{"formula": "Sr3Ga4O9", "sg": "P-1", "case": "Ga 2p core level, reference: gallium, in space group 64", "xc": "r²SCAN", "core-electron binding energy (CEBE) measured from the VB top [eV]": 1115.10, "core-level shift (CLS) [eV]": -1.30, "core-level binding energy shift due to initial-state effects [eV]": -3.60, "core-hole screening contribution to the binding energy shift [eV]": 2.29}
{"formula": "stannite Cu2ZnSiTe4", "sg": "I-42m", "case": "Si 2p core level, reference: silicon, in space group 227", "xc": "r²SCAN", "core-electron binding energy (CEBE) measured from the VB top [eV]": 100.59, "core-level shift (CLS) [eV]": 1.80, "core-level binding energy shift due to initial-state effects [eV]": 2.06, "core-hole screening contribution to the binding energy shift [eV]": -0.26}
{"formula": "wurtz-stannite Ag2CdGeS4", "case": "3d5/2 core orbital of germanium", "xc": "HSE06", "core-electron binding energy (CEBE) measured from the VB top [eV]": 29.69}
{"formula": "CdInPS", "sg": "R3m", "case": "3d core orbital of indium, reference: indium, in space group 139", "xc": "r²SCAN", "core-electron binding energy (CEBE) measured from the VB top [eV]": 443.71, "core-level shift (CLS) [eV]": -0.19, "core-level binding energy shift due to initial-state effects [eV]": -0.93, "core-hole screening contribution to the binding energy shift [eV]": 0.74}
{"formula": "1T-TiS2", "sg": "P-3m1", "case": "2p3/2 core orbital of sulfur", "xc": "HSE06", "core-electron binding energy (CEBE) measured from the VB top [eV]": 160.45}
{"formula": "scheelite-type CaWO4", "case": "1s core orbital of oxygen, reference: IrO2, in space group 136", "xc": "r²SCAN", "core-electron binding energy (CEBE) measured from the VB top [eV]": 528.13, "core-level shift (CLS) [eV]": -1.87, "core-level binding energy shift due to initial-state effects [eV]": -3.49, "core-hole screening contribution to the binding energy shift [eV]": 1.63}
{"formula": "MgMoN2", "sg": "P63/mmc", "case": "3d5/2 core orbital of molybdenum", "xc": "HSE06", "core-electron binding energy (CEBE) measured from the VB top [eV]": 228.75}
{"formula": "orthorhombic LaTaO4", "case": "3d5/2 core orbital of lanthanum", "xc": "HSE06", "core-electron binding energy (CEBE) measured from the VB top [eV]": 827.04}
{"formula": "PbZrO3", "sg": "Pbam", "case": "O 1s core level", "xc": "HSE06", "core-electron binding energy (CEBE) measured from the VB top [eV]": 526.75}
{"formula": "BiMnVO5", "sg": "P-1", "case": "4f core orbital of bismuth, reference: bismuth, in space group 166", "xc": "r²SCAN", "core-electron binding energy (CEBE) measured from the VB top [eV]": 158.47, "core-level shift (CLS) [eV]": 1.47, "core-level binding energy shift due to initial-state effects [eV]": 0.24, "core-hole screening contribution to the binding energy shift [eV]": 1.23}
{"formula": "luzonite Ga0.75Al0.25As", "case": "2p core orbital of aluminum, reference: aluminium, in space group 225", "xc": "r²SCAN", "core-electron binding energy (CEBE) measured from the VB top [eV]": 72.81, "core-level shift (CLS) [eV]": 0.11, "core-level binding energy shift due to initial-state effects [eV]": -0.46, "core-hole screening contribution to the binding energy shift [eV]": 0.57}
{"formula": "monoclinic wolframite-type CuWO4", "sg": "P2/c", "case": "W 4f7/2 core level", "xc": "HSE06", "core-electron binding energy (CEBE) measured from the VB top [eV]": 32.46}
{"formula": "α-Mg2GeO4", "case": "3d core orbital of germanium, reference: germanium, in space group 227", "xc": "r²SCAN", "core-electron binding energy (CEBE) measured from the VB top [eV]": 28.38, "core-level shift (CLS) [eV]": -0.98, "core-level binding energy shift due to initial-state effects [eV]": -2.40, "core-hole screening contribution to the binding energy shift [eV]": 1.42}
{"formula": "ordered In0.75Al0.25N", "sg": "Cm", "case": "2p3/2 core orbital of aluminum", "xc": "HSE06", "core-electron binding energy (CEBE) measured from the VB top [eV]": 71.71}
{"formula": "kagome-staircase Ni3V2O8", "case": "1s core orbital of oxygen", "xc": "r²SCAN+U", "core-electron binding energy (CEBE) measured from the VB top [eV]": 528.41}
{"formula": "Ba2V2O7", "sg": "P-1", "case": "3d core orbital of barium, reference: barium, in space group 229", "xc": "r²SCAN", "core-electron binding energy (CEBE) measured from the VB top [eV]": 777.70, "core-level shift (CLS) [eV]": -2.80, "core-level binding energy shift due to initial-state effects [eV]": -4.96, "core-hole screening contribution to the binding energy shift [eV]": 2.16}